Crystal & Symmetry & Functional & Unit-cell volume [Å³] & Number of atoms in the cell & Volume per atom [Å³] \\
\hline
ordered Sn0.25Si0.75O2 & P2 & SevenNet-0+D3(BJ) (machine-learned potential) & 105.4 & 12 & 8.780 \\